DFT results

r²SCAN run on monoclinic Ba2BiO4 (space group C2) finished: NN Bi–O separation = 2.11 Å, NN Ba–O separation = 2.50 Å
r²SCAN+U+rVV10 run on Rb2NaTiBr6 (space group C2/m) finished: net magnetization = 0.10 Bohr magnetons per atom
r²SCAN run on orthorhombic Ti2Sn3O10 (space group Cmm2), at 600 K finished: frequency below which phonons contribute 50% of κL = 98 cm^-1, frequency below which phonons contribute 90% of κL = 270 cm^-1
r²SCAN + spin-orbit coupling run on trigonal RaCaOsO6 (space group P312) finished: energy separation of the spin-split valence bands = 4 meV, valence-band spin-splitting coefficient α = 0.10 eV Å, spin splitting ΔCB = 2 meV, spin-splitting coefficient αCB = 0.07 eV Å
r²SCAN run on hexagonal Nb2Fe3Zn (space group P63/mmc) finished: real relative permittivity (n² − k²) at 633 nm = -3.1, optical dielectric constant (imaginary part, 633 nm) = 28
r²SCAN run on tetragonal CaIr4P3 (space group P4/mmm) (remark: metallic, and in good metals electrons carry most of the heat) finished: ratio of bulk to shear moduli (K/G) = 1.82, longitudinal speed of sound = 5.01 km/s, shear sound velocity = 2.82 km/s, average speed of sound = 3.14 km/s, Debye temperature = 377 K, κph,min = 0.96 W/m·K
GGA-PBEsol run on hexagonal CaZnSi (space group P-6m2) finished: average volume per atom = 20.8 Å^3/atom
r²SCAN run on tetragonal VBe12 (space group I4/mmm) finished: pressure coefficient dω/dp of the highest optical phonon = 7.9 cm-1/GPa, γi of the highest-frequency mode = 1.19, γ_min for phonon modes with ω ≥ 50 cm-1 = 0.9, B0 = 132 GPa
optB86b-vdW run on alpha-SnS (space group Pnma), +1% uniaxial strain along [001] finished: computed Eg = 1.01 eV [observed: unstrained SnS (orthorhombic, Pnma): band gap 1.08 eV (single crystal, 300 K, indirect, optical absorption)]
r²SCAN+U+rVV10 run on triclinic Tl3MnCl6 (space group P-1) finished: electron effective mass at 8° from the b axis = 0.69 m₀, effective mass mn* for electrons 7° away from the a axis = 0.93 m₀, effective electron mass along c* = 5.2 m₀
r²SCAN with HSE06 band edges run on ferroelectric orthorhombic HfO2, interstitial P atom (P_i) finished: zero-phonon line (ZPL) for hole capture at q = -1 = 3.30 eV, reorganization energy for hole capture by the q = -1 defect = 1.37 eV, vertical emission energy for radiative hole capture by the -1 state = 1.93 eV, FWHM at 300 K of the luminescence from hole capture by a centre of charge -1 = 0.69 eV
r²SCAN+rVV10 run on rhombohedral NaLi2PuBr6 (space group R3) finished: conduction-band density-of-states effective mass = 24 m₀, effective density of states at the conduction band edge at 300 K = 3e+21 cm⁻³, energy offset of the next same-spin conduction band = 0.00 eV, absolute energy difference between the majority- and minority-spin conduction band edges = 1.67 eV, density-of-states mass md* for holes = 26 m₀, effective density of states for holes at T = 300 K = 3.3e+21 cm⁻³
r²SCAN run on monoclinic Li3Eu2NbN4 (space group C2/c) finished: europium 5d occupation number per atom = 1.1, Eu 5d-band center vs. VBM (occupied states) = -3.79 eV, europium 4f occupation number per atom = 6.9, Eu 4f-band center vs. VBM (occupied states) = -0.25 eV, niobium 4d occupation number per atom = 3.1, Nb 4d-band center vs. VBM (occupied states) = -4.76 eV
r²SCAN+rVV10 with HSE06 band edges run on 2H-WSe2 (space group P63/mmc), interstitial Co atom (Co_i) finished: zero-phonon line (ZPL) for hole capture at q = 0 = 0.77 eV, reorganization energy for hole capture by the q = 0 defect = 0.17 eV, average phonon energy for hole capture in charge state 0 = 29 meV, Huang–Rhys factor S (lower bound, hole capture, q = 0) = 6.0, classical NMP hole-capture barrier (initial charge state 0) = 0.51 eV, vertical emission energy for radiative hole capture by the 0 state = 0.60 eV
r²SCAN run on TiCoIrAl (space group F-43m) finished: average Bader volume of Ti = 8.8 Å3, average Bader volume of Co = 14.1 Å3, average Bader volume of Ir = 25.4 Å3, average Bader volume of Al = 5.4 Å3
r²SCAN + spin-orbit coupling run on cubic YNi4Au (space group F-43m) finished: orbital moment μL of Ni for spins parallel to the a axis = 0.033 Bohr magnetons
r²SCAN+U run on La2MgMnO6 (space group C2/m) finished: conduction-band density-of-states effective mass = 2.0 m₀, effective density of states at the conduction band edge at 300 K = 7.3e+19 cm⁻³, energy offset of the next same-spin conduction band = 0.25 eV, effective mass of a hole (m*h) = 3.5 m₀, density-of-states mass md* for holes = 4.8 m₀, effective density of states for holes at T = 300 K = 2.6e+20 cm⁻³
GGA-PBEsol run on BaAl2Se4 (space group Cccm) finished: lowest zone-center optical phonon frequency (negative if imaginary) = 32.07 cm^-1, orientation-averaged phonon thermal conductivity at 300 K = 2.201 W/m·K, lattice thermal conductivity (κxx + κyy + κzz)/3 at 300 K with one isotope per element = 2.232 W/m·K
PET-OMAD-S (machine-learned potential) run on rhombohedral Ca4MgTe5 (space group R-3m) finished: average volume per atom = 30.0 Å^3/atom
r²SCAN+rVV10 run on rhombohedral Y8C3O (space group R-3m) finished: interband part of Im ε(ω) at a photon energy of 0.5 eV = 26, interband part of Im ε(ω) at a photon energy of 0.75 eV = 10, interband part of Im ε(ω) at a photon energy of 1 eV = 15, interband part of Im ε(ω) at a photon energy of 1.25 eV = 17, interband part of Im ε(ω) at a photon energy of 1.5 eV = 12, interband part of Im ε(ω) at a photon energy of 2 eV = 7.8
r²SCAN run on orthorhombic IrPdB (space group Fdd2) finished: bulk modulus = 249 GPa
r²SCAN + spin-orbit coupling run on cubic InAl3As4 (space group P-43m), holes finished: maximum power factor per unit relaxation time (PF/τ) for Seebeck magnitudes ≥ 100 μV/K at 300 K = 9.8 ×10¹⁰ W/(m K² s), maximum power factor per unit relaxation time (PF/τ) for Seebeck magnitudes ≥ 100 μV/K at 600 K = 38 ×10¹⁰ W/(m K² s)
r²SCAN+U run on rhombohedral Mn15SnO24 (space group R-3) finished: DOS(EF) = 0.098 per eV per atom
r²SCAN+rVV10 run on Rh3Te4 (space group R-3), no spin finished: calculated density = 8.19 g/cm3, atomisation energy per atom = 4.27 eV per atom, electronic DOS g(EF) = 0.475 per eV per atom
r²SCAN run on cubic CuS (space group F-43m) finished: DOS(EF) = 0.82 per eV per atom
r²SCAN+rVV10 run on trigonal tellurium(10-10)/trigonal boron oxide (01-11) interface finished: work of separation (WoS) = 0.22 J/m2, shortest interatomic distance across the interface = 3.20 Å, interface dipole (ID) = 0.08 eV
r²SCAN + spin-orbit coupling run on LiSrBS3 (space group Pnma), holes finished: S at carrier concentration 1e+18 cm⁻³ and T = 600 K = 755 uV/K, S at carrier concentration 1e+19 cm⁻³ and T = 600 K = 557 uV/K, S at carrier concentration 1e+20 cm⁻³ and T = 600 K = 359 uV/K, S at carrier concentration 1e+21 cm⁻³ and T = 600 K = 164 uV/K
r²SCAN run on Fe3Al2Ge (space group P63/mmc), neutral Fe vacancy, Fe-rich finished: unrelaxed E_form = 1.57 eV, ΔM_net = 2 Bohr magnetons
GGA-PBEsol run on rhombohedral Ni3Pd2 (space group R-3m) finished: calculated density = 10.50 g/cm3, energy relative to competing phases = 79 meV atom⁻¹, electronic DOS g(EF) = 1.70 per eV per atom
r²SCAN run on rhombohedral Rb2NpIr3O12 (space group R-3m) finished: plasma energy ħω_p = 1.75 eV, Fermi-surface rms average of vF = 2.64 ×10⁵ m/s, ρ0 × λ = 48.4 ×10⁻¹⁶ Ω m², minimum plasma energy ħω_p = 0.66 eV, largest intraband plasma frequency = 2.09 eV, product of resistivity and electron mean free path along the most favourable axis = 35.3 ×10⁻¹⁶ Ω m²
r²SCAN run on cubic In7Bi (space group Fm-3m) finished: computed band gap including spin-orbit coupling = 0.00 eV
r²SCAN run on hexagonal ZrNiAs (space group P-6m2) finished: rigidity modulus = 82.1 GPa, elastic modulus = 211 GPa, Poisson coefficient = 0.28, calculated density = 7.79 g/cm3, hydrostatic bulk modulus = 157 GPa, universal anisotropy index A^U = 0.16